{"compound": "AsMn₂O₆", "space_group": "P4₂/mnm", "method": "r²SCAN+U", "Drude plasma energy ħΩ_p [eV]": 1.21, "Fermi velocity vF (rms) [×10⁵ m/s]": 1.90, "ρ0λ product [×10⁻¹⁶ Ω m²]": 70.0, "minimum plasma frequency [eV]": 0.77, "ħω_p (max) [eV]": 1.37, "resistivity–mean free path product along the best axis [×10⁻¹⁶ Ω m²]": 55.5}
{"compound": "BaPd2Zn3", "space_group": "Cmcm", "method": "r²SCAN", "Drude plasma energy ħΩ_p [eV]": 3.48, "Fermi velocity vF (rms) [×10⁵ m/s]": 4.30, "ρ0λ product [×10⁻¹⁶ Ω m²]": 19.5, "minimum plasma frequency [eV]": 2.97, "ħω_p (max) [eV]": 3.74, "resistivity–mean free path product along the best axis [×10⁻¹⁶ Ω m²]": 17.3}
{"compound": "Sr2Pd6InP", "space_group": "Pmmn", "method": "r²SCAN", "Drude plasma energy ħΩ_p [eV]": 2.50, "Fermi velocity vF (rms) [×10⁵ m/s]": 3.53, "ρ0λ product [×10⁻¹⁶ Ω m²]": 30.4, "minimum plasma frequency [eV]": 2.42, "ħω_p (max) [eV]": 2.61, "resistivity–mean free path product along the best axis [×10⁻¹⁶ Ω m²]": 30.2}
{"compound": "V₂Cr₃Ge (vanadium chromium germanide)", "space_group": "P6₃/mmc", "method": "r²SCAN", "Drude plasma energy ħΩ_p [eV]": 2.40, "Fermi velocity vF (rms) [×10⁵ m/s]": 2.76, "ρ0λ product [×10⁻¹⁶ Ω m²]": 24.6, "minimum plasma frequency [eV]": 2.36, "ħω_p (max) [eV]": 2.42, "resistivity–mean free path product along the best axis [×10⁻¹⁶ Ω m²]": 24.4}
{"compound": "LaYNiCu intermetallic", "space_group": "Amm2", "method": "r²SCAN", "Drude plasma energy ħΩ_p [eV]": 3.66, "Fermi velocity vF (rms) [×10⁵ m/s]": 3.52, "ρ0λ product [×10⁻¹⁶ Ω m²]": 14.2, "minimum plasma frequency [eV]": 3.10, "ħω_p (max) [eV]": 4.02, "resistivity–mean free path product along the best axis [×10⁻¹⁶ Ω m²]": 11.6}
{"compound": "NbAuAl intermetallic", "space_group": "P6̄m2", "method": "r²SCAN", "Drude plasma energy ħΩ_p [eV]": 3.01, "Fermi velocity vF (rms) [×10⁵ m/s]": 2.99, "ρ0λ product [×10⁻¹⁶ Ω m²]": 17.2, "minimum plasma frequency [eV]": 2.81, "ħω_p (max) [eV]": 3.10, "resistivity–mean free path product along the best axis [×10⁻¹⁶ Ω m²]": 16.4}
{"compound": "WMo₂Al₈ intermetallic", "space_group": "C2/m", "method": "r²SCAN", "Drude plasma energy ħΩ_p [eV]": 0.72, "Fermi velocity vF (rms) [×10⁵ m/s]": 2.49, "ρ0λ product [×10⁻¹⁶ Ω m²]": 277, "minimum plasma frequency [eV]": 0.54, "ħω_p (max) [eV]": 0.84, "resistivity–mean free path product along the best axis [×10⁻¹⁶ Ω m²]": 229}
{"compound": "YCo₉Al₂ intermetallic", "space_group": "P4/mbm", "method": "r²SCAN", "Drude plasma energy ħΩ_p [eV]": 3.53, "Fermi velocity vF (rms) [×10⁵ m/s]": 2.52, "ρ0λ product [×10⁻¹⁶ Ω m²]": 14.7, "minimum plasma frequency [eV]": 2.96, "ħω_p (max) [eV]": 3.78, "resistivity–mean free path product along the best axis [×10⁻¹⁶ Ω m²]": 13.1}
{"compound": "La₂Pt₄ZnAl₃ intermetallic", "space_group": "P4̄m2", "method": "r²SCAN", "Drude plasma energy ħΩ_p [eV]": 4.28, "Fermi velocity vF (rms) [×10⁵ m/s]": 4.28, "ρ0λ product [×10⁻¹⁶ Ω m²]": 12.7, "minimum plasma frequency [eV]": 2.73, "ħω_p (max) [eV]": 4.87, "resistivity–mean free path product along the best axis [×10⁻¹⁶ Ω m²]": 9.68}
{"compound": "Ni2Zn", "space_group": "P-3m1", "method": "r²SCAN", "Drude plasma energy ħΩ_p [eV]": 3.35, "Fermi velocity vF (rms) [×10⁵ m/s]": 3.40, "ρ0λ product [×10⁻¹⁶ Ω m²]": 16.3, "minimum plasma frequency [eV]": 3.28, "ħω_p (max) [eV]": 3.49, "resistivity–mean free path product along the best axis [×10⁻¹⁶ Ω m²]": 14.4}
{"compound": "La₅PtAu₂ intermetallic", "space_group": "Pbam", "method": "r²SCAN", "Drude plasma energy ħΩ_p [eV]": 2.22, "Fermi velocity vF (rms) [×10⁵ m/s]": 2.20, "ρ0λ product [×10⁻¹⁶ Ω m²]": 24.1, "minimum plasma frequency [eV]": 1.83, "ħω_p (max) [eV]": 2.58, "resistivity–mean free path product along the best axis [×10⁻¹⁶ Ω m²]": 18.5}
{"compound": "C₃Nb₄P₃V₂", "space_group": "C2/c", "method": "r²SCAN", "Drude plasma energy ħΩ_p [eV]": 3.51, "Fermi velocity vF (rms) [×10⁵ m/s]": 3.93, "ρ0λ product [×10⁻¹⁶ Ω m²]": 16.6, "minimum plasma frequency [eV]": 3.42, "ħω_p (max) [eV]": 3.64, "resistivity–mean free path product along the best axis [×10⁻¹⁶ Ω m²]": 15.4}
{"compound": "BaRh2Al3", "space_group": "Cmcm", "method": "r²SCAN", "Drude plasma energy ħΩ_p [eV]": 3.11, "Fermi velocity vF (rms) [×10⁵ m/s]": 3.98, "ρ0λ product [×10⁻¹⁶ Ω m²]": 21.8, "minimum plasma frequency [eV]": 2.84, "ħω_p (max) [eV]": 3.26, "resistivity–mean free path product along the best axis [×10⁻¹⁶ Ω m²]": 20.0}
{"compound": "Pd3AuB", "space_group": "Amm2", "method": "r²SCAN", "Drude plasma energy ħΩ_p [eV]": 6.07, "Fermi velocity vF (rms) [×10⁵ m/s]": 7.87, "ρ0λ product [×10⁻¹⁶ Ω m²]": 10.8, "minimum plasma frequency [eV]": 5.85, "ħω_p (max) [eV]": 6.23, "resistivity–mean free path product along the best axis [×10⁻¹⁶ Ω m²]": 10.7}
{"compound": "SrCaGa2Al2", "space_group": "P-3m1", "method": "r²SCAN", "Drude plasma energy ħΩ_p [eV]": 2.48, "Fermi velocity vF (rms) [×10⁵ m/s]": 4.54, "ρ0λ product [×10⁻¹⁶ Ω m²]": 41.7, "minimum plasma frequency [eV]": 1.95, "ħω_p (max) [eV]": 2.71, "resistivity–mean free path product along the best axis [×10⁻¹⁶ Ω m²]": 36.7}
{"compound": "ZrTiAsP", "space_group": "P63mc", "method": "r²SCAN", "Drude plasma energy ħΩ_p [eV]": 2.65, "Fermi velocity vF (rms) [×10⁵ m/s]": 3.86, "ρ0λ product [×10⁻¹⁶ Ω m²]": 29.0, "minimum plasma frequency [eV]": 2.01, "ħω_p (max) [eV]": 2.92, "resistivity–mean free path product along the best axis [×10⁻¹⁶ Ω m²]": 24.9}